compound, space group, theory, result
Cu2Sc2Sn, P4/mbm, r²SCAN, bulk modulus 97 GPa
pseudowollastonite-type SrGeO3, C2/c, r²SCAN, mean electron effective mass 0.46 electron masses
Ag5Al7La, Imm2, r²SCAN, shear modulus 55.3 GPa; Young's modulus 140 GPa; Poisson ratio 0.26; density 6.17 g/cm³; hydrostatic bulk modulus 97.9 GPa; universal anisotropy index 0.03
BiOSbSr4, I4mm, r²SCAN, formation energy -1.8 eV per atom